Ba2MgAsP [Cmc21] by r²SCAN and r²SCAN+rVV10 → electronic permittivity 7.81, ionic permittivity 7.61, refractive index 2.79, birefringence 0.112, reflectance below the gap 0.224, electronic polarisability 25.9 Å³ per formula unit